Task: estimate the r2SCAN+rVV10 result for triclinic C26H16N6 [P-1].
Answer: stiffness coefficient c11 17.4 GPa, stiffness coefficient c12 11.6 GPa, stiffness coefficient c13 8.9 GPa, stiffness coefficient c22 15.3 GPa, stiffness coefficient c23 9.5 GPa and stiffness coefficient c33 22.2 GPa

Q: What does DFT (r2SCAN) give for tetragonal Mg4Rh3 [I4/mmm]?
A: The net spin moment is 0.00 μB per atom.

Task: estimate the hybrid DFT (HSE06) result for orthorhombic K2NiAs2 [Cmcm].
Answer: ε∞ 6.64, n 2.58, linear birefringence 0.447, normal-incidence reflectance below the band gap 0.194 and electronic dipole polarizability 20.0 Å³ per formula unit

Q: What does DFT (r2SCAN) give for a Hf5Ge3/zinc oxide (000-1) Schottky junction?
A: The specific interface energy γi is -3.80 J m-2.

Task: estimate the DFT (r2SCAN) result for orthorhombic PtAg8Au2 [Immm].
Answer: number of electrons in occupied 5d states per Pt atom 9.4, Pt 5d-band center vs. EF (occupied states) -2.20 eV, number of electrons in occupied 4d states per Ag atom 9.9, Ag 4d-band center vs. EF (occupied states) -4.49 eV, number of electrons in occupied 5d states per Au atom 9.8 and Au 5d-band center vs. EF (occupied states) -4.33 eV

Task: estimate the DFT (r2SCAN) result for VNi12Zn3 [P4/mmm].
Answer: μ0M 0.25 T and P(EF) -67 %

Q: What does DFT (r2SCAN) give for ZnMoO4 [I41/a]?
A: The wavenumber of the lowest-lying optical phonon at the Brillouin zone centre (negative if imaginary) is -51.16 1/cm.

Task: estimate the r2SCAN+rVV10 result for orthorhombic ZnSnSbAs [I212121] (temp. 600 K).
Answer: intragrain lattice thermal conductivity along a for a grain size of 100 nm 3.0 W/m·K, phonon thermal conductivity in the b direction inside one 100 nm grain 2.9 W/m·K and grain-interior phonon thermal conductivity parallel to c at 100 nm grain size 2.6 W/m·K